Ag2Cu4Ta2TeSe7 (Pm) | r2SCAN+rVV10 | conventional cell volume: 391.4 Å³ | number of formula units Z: 1
In2SSeTe (Cm) | rVV10 | conventional cell volume: 274.9 Å³ | number of formula units Z: 2